DFT results

Ba6As3O2 [I4/mmm, #139]; r2SCAN+rVV10; field gradient Vzz (O) 0.32 ×10²¹ V/m²; field gradient's asymmetry (O) 0.00; quadrupole coupling size (O) 0.197 MHz; highest NQR line (O) 0.059 MHz
CaRuSi2 [P21/m, #11]; DFT-r2SCAN; resistivity times mean free path along worst axis 30.2 ×10⁻¹⁶ Ω m²
W7Ni [Im-3m, #229]; PBEsol+DMFT; largest lasting moment of a d shell in the paramagnet 0.099 μB; largest instantaneous moment of a d shell 1.053 μB; mass enhancement of the quasiparticles 1.068
VPN3 [Amm2]; DFT-r2SCAN; resistivity times mean free path along worst axis 404 ×10⁻¹⁶ Ω m²; spin polarisation of current 29 %
Rb4BiNp3S8 [R-3m, #166]; r2SCAN+rVV10; electron mass (in the ab plane) 0.60 m_e; electron mass (along c) 0.84 m_e
BaCa5Mg2 [Immm, #71]; DFT-r2SCAN; net moment 0.0 μB per atom
SbAl4PAs4 [Imm2, #44]; DFT-PBEsol; density of states within about 0.2 eV of the Fermi level 0.264 states/eV per atom
Cr3FeAl4 [P4/mmm, #123]; DFT-PBEsol (remark: not the ground state); volume 13 Å³ per atom